r2SCAN+rVV10 gives NH4Zn(HPO4)(H2PO4) (space group P21/c) an elastic constant C44 of 21.1 GPa, an elastic constant C55 of 11.5 GPa, an elastic constant C66 of 22.5 GPa, an elastic constant C15 of -0.8 GPa, an elastic constant C25 of 10.6 GPa and an elastic constant C35 of 6.5 GPa.